First-principles data

1. As2PS3Y6 in C2/m: r2SCAN width of the energy range where the principal components of Re ε differ in sign 0.00 eV, mean interband ε″ (800–2500 nm) 2.4
2. CaIn2Sb in I-4m2: r2SCAN+rVV10 width of the energy range where the principal components of Re ε differ in sign 0.00 eV, mean interband ε″ (800–2500 nm) 57
3. CaZnGa in P63/mmc: r2SCAN width of the energy range where the principal components of Re ε differ in sign 0.00 eV, mean interband ε″ (800–2500 nm) 16
4. SrPtAuBi2 in P21/m: r2SCAN+rVV10 width of the energy range where the principal components of Re ε differ in sign 0.00 eV, mean interband ε″ (800–2500 nm) 33
5. GaV2O4 in I41/amd: r2SCAN+U width of the energy range where the principal components of Re ε differ in sign 0.65 eV, mean interband ε″ (800–2500 nm) 0.19
6. Cu4La3Pt2 in C2/m: r2SCAN width of the energy range where the principal components of Re ε differ in sign 0.00 eV, mean interband ε″ (800–2500 nm) 34
7. Sc5Ag3 in P63/mcm: r2SCAN width of the energy range where the principal components of Re ε differ in sign 0.00 eV, mean interband ε″ (800–2500 nm) 37
8. Au6HfZr in C2/m: r2SCAN width of the energy range where the principal components of Re ε differ in sign 0.00 eV, mean interband ε″ (800–2500 nm) 33
9. Ni3RhZn4 in Pmmm: r2SCAN width of the energy range where the principal components of Re ε differ in sign 0.00 eV, mean interband ε″ (800–2500 nm) 30
10. As4O3Sr10 in I4/mmm: r2SCAN+rVV10 width of the energy range where the principal components of Re ε differ in sign 0.05 eV, mean interband ε″ (800–2500 nm) 7.1
11. Ca2Ga3Pd2 in C2/m: r2SCAN width of the energy range where the principal components of Re ε differ in sign 0.00 eV, mean interband ε″ (800–2500 nm) 33
12. Al5CaSc4 in P4/mmm: r2SCAN width of the energy range where the principal components of Re ε differ in sign 0.00 eV, mean interband ε″ (800–2500 nm) 24